{"formula": "CCoGe₂MnY₂", "sg": "Cm, No. 8", "xc": "HSE", "calculated VBM–CBM gap [eV]": 0.00}
{"formula": "MgGeS3", "sg": "P21/c", "xc": "HSE", "calculated VBM–CBM gap [eV]": 3.56}
{"formula": "InPd₂Sr", "sg": "P6₃/mmc, No. 194", "xc": "r2SCAN+SOC", "calculated VBM–CBM gap [eV]": 0.00}
{"formula": "C₁₂H₁₁CuIN₃O", "sg": "P1̄, No. 2", "xc": "HSE", "calculated VBM–CBM gap [eV]": 2.82}
{"formula": "Mn₂SnV", "sg": "Fm3̄m, No. 225", "xc": "r²SCAN", "calculated VBM–CBM gap [eV]": 0.00}
{"formula": "HfO₉Sc₂Sr₃", "sg": "P3̄m1, No. 164", "xc": "DFT-LDA", "calculated VBM–CBM gap [eV]": 0.00}
{"formula": "ScAl3", "sg": "R-3m", "case": "on the lattice of YAl3", "xc": "HISS+SOC", "calculated VBM–CBM gap [eV]": 0.00}
{"formula": "Ba₄PbS₅", "sg": "I4, No. 79", "xc": "HSE", "calculated VBM–CBM gap [eV]": 3.04}